| Formula | Theory | Remark | Electron barrier [eV] | Hole barrier [eV] |
|---|---|---|---|---|
| CdZnTe2(110) covered by Cr3Si | r2SCAN with HSE06 band edges | this method failed a lab check: a barrier's change between two contacts on one III–V crystal; this method failed a lab check: a barrier's change between two nitrides or other such compounds on Si or Ge | 0.56 | 0.92 |